1. Gd2HfO5 (space group Pnma, no. 62): DFT-r2SCAN spacing between the uppermost valence band and the next one of like spin 0.00 eV
2. CaFeZrNbO7 (space group C2/c, no. 15): r2SCAN+U spacing between the uppermost valence band and the next one of like spin 0.03 eV
3. FeSc7Cl12 (space group R-3, no. 148): DFT-r2SCAN spacing between the uppermost valence band and the next one of like spin 0.00 eV
4. Ba2PuO3N (space group Immm): DFT-r2SCAN spacing between the uppermost valence band and the next one of like spin 0.08 eV
5. KPbCrCl6 (space group P312): r2SCAN+U+rVV10 spacing between the uppermost valence band and the next one of like spin 0.06 eV
6. Ag2Cr2SiS6 (space group C2/m, no. 12): DFT-r2SCAN spacing between the uppermost valence band and the next one of like spin 0.13 eV
7. SrHgF5 (space group C2/c): DFT-r2SCAN spacing between the uppermost valence band and the next one of like spin 0.18 eV
8. Ni3TeO6 (nickel orthotellurate) (space group R-3, no. 148): r2SCAN+U spacing between the uppermost valence band and the next one of like spin 0.02 eV
9. CuNiGaF6 (space group P-31c, no. 163): r2SCAN+U spacing between the uppermost valence band and the next one of like spin 0.00 eV
10. Ni17O4(AsO6)2(AsO4)4 (space group P2/m, no. 10): r2SCAN+U spacing between the uppermost valence band and the next one of like spin 0.26 eV
11. ZnNiScO4 (space group C2/c, no. 15): r2SCAN+U spacing between the uppermost valence band and the next one of like spin 0.50 eV
12. NaLa2RuO6 (space group P21/c): DFT-r2SCAN spacing between the uppermost valence band and the next one of like spin 0.07 eV
13. Rb3HgPd2F9 (space group P-3m1, no. 164): DFT-r2SCAN spacing between the uppermost valence band and the next one of like spin 0.00 eV
14. Na2Mn2Cl7 (space group C2/m, no. 12): r2SCAN+U+rVV10 spacing between the uppermost valence band and the next one of like spin 0.17 eV
15. Np2OCl8 (space group Immm): r2SCAN+rVV10 spacing between the uppermost valence band and the next one of like spin 0.02 eV
16. TlCuMnSe2 (space group I-4m2, no. 119): DFT-r2SCAN spacing between the uppermost valence band and the next one of like spin 0.09 eV
17. Cu(IO3)(OH) (basic copper iodate) (space group Pnma, no. 62): r2SCAN+rVV10 spacing between the uppermost valence band and the next one of like spin 0.00 eV
18. Ba2BiFeO6 (space group Fm-3m, no. 225): r2SCAN+U spacing between the uppermost valence band and the next one of like spin 0.52 eV
19. Ca2InMoO6 (space group C2/m, no. 12): r2SCAN+U spacing between the uppermost valence band and the next one of like spin 1.55 eV